Compound; Symmetry; System; Functional; Formation energy (charge +1, Fermi level at VBM) [eV]; Formation energy (charge 0, Fermi level at VBM) [eV]; Formation energy (charge -1, Fermi level at VBM) [eV]; Formation energy (charge -2, Fermi level at VBM) [eV]
sulvanite Cu3NbS4; #215; antisite Nb on the Cu sublattice, in the growth limit that most favours this defect; r²SCAN with HSE06 band edges; 1.97; 3.25; 5.42; 8.52